Simulation summary

r2SCAN meta-GGA gives LaMgAl11O19 (P63mc, #186) a hull distance of 0.0 meV atom⁻¹, an E_coh per atom of 6.45 eV per atom and a mass per unit volume of 4.25 g/cc. When LaMgAl11O19 (hexagonal, P63/mmc) is measured, the density is 4.18 g/cm³ (single crystal).

r2SCAN+rVV10 gives InSeCl (P21/c, #14) a hull distance of 0.0 meV atom⁻¹, an E_coh per atom of 3.26 eV per atom and a mass per unit volume of 4.79 g/cc. Measurements on InSeCl (CdCl2 type, R-3m) find a density of 4.52 g/cm³ (experimental density, not X-ray).

r2SCAN+U gives Na2TlUCl6 (R3, #146) a hull distance of 43 meV atom⁻¹ and a mass per unit volume of 3.94 g/cc.

r2SCAN+rVV10 predicts that AgAsSe3F6 (C2/m) has a hull distance of 0.0 meV atom⁻¹, an E_coh per atom of 3.35 eV per atom and a mass per unit volume of 4.83 g/cc.

r2SCAN+rVV10 gives BaCaBiH (P4/nmm, #129) a hull distance of 77 meV atom⁻¹, an E_coh per atom of 3.26 eV per atom, a mass per unit volume of 5.37 g/cc and a ΔHf (incl. SOC) of -0.918 eV per atom.

r2SCAN+rVV10 predicts that Ag5PSe4Br2 (Amm2) has a hull distance of 0.0 meV atom⁻¹, an E_coh per atom of 3.01 eV per atom and a mass per unit volume of 6.03 g/cc.

r2SCAN+rVV10 gives Cs2Be2S3 (C2/c, #15) a hull distance of 23 meV atom⁻¹, an E_coh per atom of 3.97 eV per atom and a mass per unit volume of 3.15 g/cc.

r2SCAN meta-GGA gives BaPbF6 (R-3m, #166) a hull distance of 12 meV atom⁻¹, an E_coh per atom of 4.22 eV per atom, a mass per unit volume of 6.00 g/cc and a ΔHf (incl. SOC) of -2.915 eV per atom.

r2SCAN+rVV10 gives Ag(O2)2F (C2/m, #12) a hull distance of 67 meV atom⁻¹, an E_coh per atom of 2.94 eV per atom and a mass per unit volume of 3.82 g/cc.

r2SCAN+rVV10 predicts that Ba6AsN2Br3 (C2/m) has a hull distance of 28 meV atom⁻¹, an E_coh per atom of 4.14 eV per atom and a mass per unit volume of 5.10 g/cc.

r2SCAN meta-GGA predicts that PbSn(AsO4)2 (C2/m) has a hull distance of 9 meV atom⁻¹, an E_coh per atom of 4.38 eV per atom, a mass per unit volume of 5.77 g/cc and a ΔHf (incl. SOC) of -1.469 eV per atom.

r2SCAN+rVV10 gives C32H30N10O4S2 (P-1) a hull distance of 232 meV atom⁻¹, an E_coh per atom of 5.00 eV per atom and a mass per unit volume of 1.52 g/cc.

r2SCAN+rVV10 predicts that Y7IrBr12 (R-3) has a hull distance of 3 meV atom⁻¹, an E_coh per atom of 4.66 eV per atom, a mass per unit volume of 4.73 g/cc and a ΔHf (incl. SOC) of -1.871 eV per atom.

r2SCAN+rVV10 gives BaCuCmTe3 (Cmcm) a hull distance of 0.0 meV atom⁻¹, an E_coh per atom of 4.42 eV per atom, a mass per unit volume of 7.28 g/cc, a M_tot of 0.00 μB per formula unit and a ΔHf (incl. SOC) of -1.405 eV per atom.

r2SCAN+rVV10 gives C5H9Br4FeN2 (P21, #4) a hull distance of 167 meV atom⁻¹, an E_coh per atom of 4.10 eV per atom and a mass per unit volume of 2.58 g/cc.

r2SCAN+U gives KNa2BaFeTi3Si4O18 (P1, #1) a hull distance of 9 meV atom⁻¹ and a mass per unit volume of 3.59 g/cc.